Computed values

Calculations on SrNb2Se4 in Pbcm (temperature: 600, bands: hse06, carriers: holes, doping: 19) with AMSET without the carriers' screening of phonons (r²SCAN's bands fitted to HSE06's, with spin-orbit coupling) yield a thermoelectric power from AMSET for 10¹⁹ holes/cm³ at 600 K of 398 uV/K, an AMSET power factor S²σ at optimal hole doping at 600 K of 15.9 μW/(cm K²), a p-type PF_max (AMSET, best axis, 600 K) of 24.3 μW/(cm K²), a ratio of the maximum p-type power factor along the best axis to the worst-axis power factor at the same carrier concentration (AMSET, 600 K) of 3.0 and a p-type zT_max at 600 K for an assumed κ_lat of 0.71.